First-principles data

DFT (r2SCAN) run on monoclinic Fe₃Mn₇ in #4 finished: ΔE_hull = 94 meV atom⁻¹, cohesion energy = 3.57 eV/atom, density of states at the Fermi level = 0.71 per eV per atom, Sommerfeld constant without mass enhancement = 16.8 mJ/(mol K²), crystallographic density Dx = 6.80 g/cm^3